DFT results

trigonal ordered GeS0.5Se0.5Te (No. 156); DFT-LDA; density of states within about 0.2 eV of the Fermi energy 0.746 states/eV per atom
NiCu6Zn (P4/mmm), -1.5% biaxial strain in the (001) plane; optPBE-vdW; density of states within about 0.2 eV of the Fermi energy 0.378 states/eV per atom; E(ε) − E(0) 2.522 meV per atom; ⟨σ∥⟩ (tension positive) -2.248 GPa